Q: What does r²SCAN give for LaIr2Si4 in Pnma?
A: The colour CIELAB (L*) is 73, the colour CIELAB (a*) is 0.00, the colour CIELAB (b*) is -3 and the colour CIELAB (C*) is 3.